Task: estimate the r2SCAN+rVV10 result for hexagonal Sr2HgF6 (No. 189).
Answer: magnetic moment 0.00 μB/formula unit

Q: What does r2SCANh give for SnTa2O6 (C2/c)?
A: The magnetic moment is 0.00 μB/formula unit.

Q: What does r2SCAN+rVV10 give for orthorhombic Hg2TeF5 (No. 42)?
A: The magnetic moment is 0.00 μB/formula unit.

Q: What does r2SCAN+U+rVV10 give for Li2CoCl4 (Cmmm)?
A: The magnetic moment is 0.00 μB/formula unit.

Task: estimate the PBEsol result for orthorhombic Zr6FeNi (No. 69).
Answer: magnetic moment 0.35 μB/formula unit

Task: estimate the PBE result for hexagonal BP (boron phosphide) (No. 186).
Answer: magnetic moment 0.00 μB/formula unit

Q: What does r2SCAN+U give for monoclinic CaCo2SiO6 (No. 6)?
A: The magnetic moment is 0.00 μB/formula unit.

Q: What does r2SCAN give for Tl2VF4 (I4/mmm)?
A: The magnetic moment is 0.00 μB/formula unit.

Task: estimate the PBEsol result for KErH2 (P-3m1) (remark: another spin order may be lower).
Answer: magnetic moment 2.59 μB/formula unit

Q: What does r2SCAN+rVV10 give for monoclinic Nb3WSe8 (No. 8)?
A: The magnetic moment is 0.00 μB/formula unit.

Task: estimate the r2SCAN result for CeV3O9 (P21/m) (remark: the magnetic order is undecided).
Answer: magnetic moment 1.00 μB/formula unit

Q: What does r2SCAN+rVV10 give for orthorhombic Ca4(O2)F6 (No. 65)?
A: The magnetic moment is 0.00 μB/formula unit.

Q: What does WC give for Ba2PtNiSb2 (P-6m2)?
A: The magnetic moment is 0.00 μB/formula unit.

Task: estimate the PBEsol result for orthorhombic RuAg6IrPd (No. 44) (remark: another spin order may be lower).
Answer: magnetic moment 2.32 μB/formula unit

Task: estimate the LDA result for trigonal CsScMnCl6 (No. 149).
Answer: magnetic moment 5.00 μB/formula unit

Q: What does BLYP give for monoclinic SbFeO3 (No. 6) (remark: not the ground state)?
A: The magnetic moment is 4.93 μB/formula unit.

Task: estimate the PBEsol result for monoclinic FeCoB2 (No. 11).
Answer: magnetic moment 0.00 μB/formula unit

Task: estimate the PBEsol result for trigonal Nb3Co8Pt (No. 156).
Answer: magnetic moment 1.73 μB/formula unit

Q: What does r2SCAN give for Ba2Sr2Au3 (Cmcm)?
A: The magnetic moment is 0.00 μB/formula unit.

Task: estimate the r2SCAN+U result for monoclinic Cs2U3WO12 (No. 12).
Answer: magnetic moment 0.00 μB/formula unit

Task: estimate the rev-vdW-DF2 result for MgGe2TiTe5 (P3m1).
Answer: magnetic moment 0.24 μB/formula unit

Q: What does r2SCAN+rVV10 give for rhombohedral Nb3N2 (No. 167)?
A: The magnetic moment is 0.00 μB/formula unit.

Task: estimate the r2SCAN result for hexagonal Er(OH)3 (erbium hydroxide) (No. 176) (remark: 4f moments left out).
Answer: magnetic moment 0.00 μB/formula unit

Q: What does PBEsol give for hexagonal ZrMnGe (No. 189)?
A: The magnetic moment is 2.35 μB/formula unit.